SrPbSi5N8 (space group Pmn21) / HSE06 hybrid DFT / cell volume V: 366.3 Å³ / number of atoms in the cell: 30
monoclinic strontium metaniobate / r2SCAN meta-GGA / unit cell volume: 477.4 Å³ / number of atoms in the cell: 36
Al3Sn (space group Pm-3m) / r2SCAN meta-GGA / volume of the conventional unit cell (4 atoms): 75.41 Å³ / volume per atom: 18.85 Å³
Al2CuW (space group P4/mmm) / OFR2 / volume of the conventional unit cell (4 atoms): 55.30 Å³ / volume per atom: 13.82 Å³
K2TeBr6 (space group I4/m) / r2SCAN meta-GGA / unit cell volume (18 atoms): 617.7 Å³
Na2AuAs (space group Cmcm) / r2SCAN meta-GGA / cell volume: 361.8 Å³ / number of atoms in the cell: 16
Cl5IP3Rh3 (space group P31m) / HSE06+D3(BJ) / unit cell volume (12 atoms): 242.1 Å³ / volume per atom: 20.18 Å³
KYPt2P2 (space group Pmm2) / DFT (PBE) / volume of the conventional unit cell (6 atoms): 125.3 Å³
LaPd5 (space group P6/mmm) / r2SCAN meta-GGA / volume of the unit cell (6 atoms): 110.7 Å³ / volume per atom: 18.45 Å³
Janus SSeSn (space group P3m1) / DFT-LDA / volume of the conventional unit cell: 68.99 Å³ / number of formula units Z: 1
RhInCu2 (space group Pmm2) / DFT (PBEsol) / volume of the conventional unit cell (Z = 2): 113.7 Å³
Y3Ge7 (space group Cmmm) / r2SCAN meta-GGA / cell volume: 413.8 Å³ / number of formula units Z: 2 / volume per atom: 20.69 Å³
Ir3Ti4W (space group Im-3m) / r2SCAN meta-GGA / cell volume V: 239.8 Å³ / number of formula units Z: 2
bismuth niobate (BiNbO4) (space group Pmn21) / SevenNet-0+D3(BJ) (machine-learned potential) (remark: doubtful: it relaxed to a cell whose proportions differ from the given one's by over 8%) / unit cell volume (12 atoms): 188.0 Å³ / volume per atom: 15.67 Å³
TiSe2 (space group I-42d) / SevenNet-l3i5 (machine-learned potential) / conventional cell volume: 404.7 Å³ / number of formula units Z: 4
NbTaZr (space group I4mm) / PET-OMat-S (machine-learned potential) / volume of the conventional unit cell: 119.4 Å³ / number of formula units Z: 2